Compound; Symmetry; Case; Method; Coherence fraction κC/(κP + κC) at 300 K from r2SCAN BTE calculations with one element's mass modified [%]; Four-phonon scattering fraction for heat-carrying modes at 300 K from the Boltzmann transport equation with r2SCAN and an altered atomic mass for one element [%]; Phonon mean free path at 50% cumulative lattice thermal conductivity at 300 K (BTE, r2SCAN, one element's mass changed) [nm]; BTE-calculated LTC along the a axis at 300 K using r2SCAN with one element assigned a different mass [W/mK]; κl,b (300 K, BTE, r2SCAN, mass substitution on one element) [W/mK]; r²SCAN Boltzmann transport lattice thermal conductivity κ_lat along c at 300 K with an artificial mass for one element [W/mK]
CdInAsS; R3m, #160; temperature: 300, mass of: S, mass: 79.0; Boltzmann equation in r2SCAN+rVV10, with S's mass set to 79; 0.75; 19.8; 161.9; 8.75; 8.75; 9.29
HfSnO4; Pmn21; temperature: 300, grain: 20, mass of: Sn, mass: 178.5; Boltzmann equation in r2SCAN, with Sn's mass set to 178.5; 2.20; 3.9; 64.5; 36.61; 20.84; 22.12
spinel CdIn2O4; -; temperature: 300, mass of: Cd, mass: 40.1; Boltzmann equation in r2SCAN, with Cd's mass set to 40.1; 2.52; 4.7; 213.8; 18.89; 18.89; 18.89
Al2GeTe; I-42d, #122; temperature: 300, mass of: Ge, mass: 28.1; Boltzmann equation in r2SCAN+rVV10, with Ge's mass set to 28.1; 0.64; 8.1; 195.5; 16.64; 16.64; 14.74
ZnIn2SnP4; I-42m, #121; temperature: 300, mass of: Zn, mass: 115.0; Boltzmann equation in r2SCAN+rVV10, with Zn's mass set to 115; 0.41; 15.3; 349.9; 32.01; 32.01; 31.95
Zn4TeS3; R3m, #160; temperature: 300, mass of: S, mass: 79.0; Boltzmann equation in r2SCAN+rVV10, with S's mass set to 79; 2.00; 15.0; 80.3; 13.00; 13.00; 9.36
Sr2P2Se6; P2_1/c, #14; temperature: 300, mass of: Sr, mass: 118.7; Boltzmann equation in r2SCAN+rVV10, with Sr's mass set to 118.7; 10.15; 7.6; 28.8; 1.18; 1.13; 1.45
InSiSe3; P-31m, #162; temperature: 300, mass of: Se, mass: 127.6; Boltzmann equation in r2SCAN+rVV10, with Se's mass set to 127.6; 3.77; 5.8; 50.2; 4.47; 4.47; 1.29